DFT results

With GGA-PBEsol, we obtain for scheelite-type YVO4 a cell volume V of 279.1 Å³ and a number of formula units Z of 4.
With GGA-PBEsol, we obtain for CoPtSi4 (space group R-3m) a unit cell volume (hexagonal axes) of 254.0 Å³ and a number of atoms in the cell of 18.